{"compound": "RuCo₂NiSi₈", "space_group": "No. 47", "method": "PET-OMat-S (machine-learned potential)", "unit cell volume [Å³]": 163.0, "number of atoms in the cell": 12}
{"compound": "ReSTe", "space_group": "P63mc", "method": "r2SCAN+D3(BJ)-ATM+SOC", "volume of the conventional unit cell (Z = 2) [Å³]": 125.8}
{"compound": "Sr3YIr8", "space_group": "P-4m2", "method": "r2SCAN meta-GGA", "unit cell volume (12 atoms) [Å³]": 225.2}
{"compound": "Hf2PSe2", "space_group": "R-3m", "method": "DFT-LDA", "unit cell volume (hexagonal axes, 15 atoms) [Å³]": 310.1}
{"compound": "CrFe₆Ge₆", "space_group": "No. 191", "method": "DFT (PBEsol)", "unit-cell volume (Z = 1) [Å³]": 167.7, "volume per atom [Å³]": 12.90}
{"compound": "LaYAl₂O₆", "space_group": "No. 155", "method": "WC", "unit cell volume (hexagonal axes, Z = 3) [Å³]": 315.8, "volume per atom [Å³]": 10.53}
{"compound": "TaFePd₆", "space_group": "No. 123", "method": "r2SCAN meta-GGA", "volume of the unit cell [Å³]": 118.4, "number of atoms in the cell": 8}
{"compound": "Sr₁₆Cu₇CrO₂₈", "space_group": "No. 1", "method": "r2SCAN+U", "unit cell volume (Z = 1) [Å³]": 726.4}
{"compound": "CsLaP₄O₁₂", "space_group": "No. 4", "method": "HSEsol", "volume of the conventional unit cell (36 atoms) [Å³]": 583.9, "volume per atom [Å³]": 16.22}
{"compound": "TiRuAl2", "space_group": "F-43m", "method": "AM05", "volume of the unit cell (16 atoms) [Å³]": 226.2}
{"compound": "Mg3SbBi", "space_group": "P3m1", "method": "DFT (PBEsol)", "conventional cell volume [Å³]": 133.2, "number of formula units Z": 1}
{"compound": "hematophanite-type Pb₄Fe₃O₈Br", "method": "r2SCAN+U", "volume of the conventional unit cell [Å³]": 242.2, "number of formula units Z": 1}
{"compound": "In₂GaN₃", "space_group": "No. 164", "method": "PET-MAD-S 1.6 (machine-learned potential)", "volume of the unit cell [Å³]": 69.15, "number of formula units Z": 1}
{"compound": "CdBe₂S₂Se", "space_group": "No. 44", "method": "DFT (PBEsol)", "conventional cell volume [Å³]": 214.5, "number of atoms in the cell": 12}
{"compound": "VMo₃Ge₄Si₄", "space_group": "No. 44", "method": "r2SCAN meta-GGA", "unit cell volume (24 atoms) [Å³]": 337.7, "volume per atom [Å³]": 14.07}
{"compound": "Ca₂ZnNBi", "space_group": "No. 11", "method": "MACE-MPA-0 (machine-learned potential)", "remark": "doubtful: it relaxed to a cell whose proportions differ from the given one's by over 8%", "cell volume V [Å³]": 228.0, "number of atoms in the cell": 10}